Computed values

Formula & Space group & Functional & Result \\
\hline
Cu-Al compound Cu$_3$Al$_2$ & R-3m & AM05 & unit-cell volume (hexagonal axes) 194.5 Å³; number of formula units Z 3; volume per atom 12.97 Å³ \\
Y-Ru-Pb compound Y$_3$Ru$_2$Pb & P4/mmm & LDA & unit-cell volume (Z = 1) 126.9 Å³ \\